Compound & Symmetry & Method & Remark & Result \\
\hline
Mo$_5$CrGa$_2$ & #115 & DFT-r2SCAN & - & T$_{ord}$ (mean field) 306 K; Curie–Weiss temperature 306 K; bandwidth of the spin-wave dispersion 170 meV \\
Sc$_2$PtAl$_3$ & #194 & DFT-r2SCAN & - & T$_{ord}$ (mean field) 273 K; Curie–Weiss temperature 273 K; bandwidth of the spin-wave dispersion 490 meV \\
Sc$_4$Mg$_3$Pt & #123 & DFT-r2SCAN & - & T$_{ord}$ (mean field) 86 K; Curie–Weiss temperature 73 K; bandwidth of the spin-wave dispersion 240 meV \\
Nb6Cr5Mn & Immm & DFT-r2SCAN & - & T$_{ord}$ (mean field) 570 K; Curie–Weiss temperature 562 K \\
ZrTi2Ge & Cmcm & DFT-r2SCAN & The state that began with all its spins parallel has lost its moments, and lies 13 meV per spin above this order in r2SCAN, which is far less than parallel spins do in the model. So its spins don't follow the model, and none of these values can be relied on & T$_{ord}$ (mean field) 330 K; Curie–Weiss temperature -93 K \\
(NH$_4$)$_2$ReCl$_6$ & #225 & r2SCAN+rVV10 & - & T$_{ord}$ (mean field) 34 K; Curie–Weiss temperature -102 K; bandwidth of the spin-wave dispersion 12 meV; max. magnon speed 8.7 km/s \\